DFT results

Q: What does r2SCAN give for the lithium barium neptunium fluoride LiBaNpF₈ in I4̄?
A: The volume of the unit cell (22 atoms) is 345.6 Å³.

Q: What does PBE give for the calcium palladium hydride CaPdH₂ in P4/mmm?
A: The unit cell volume (Z = 1) is 49.08 Å³.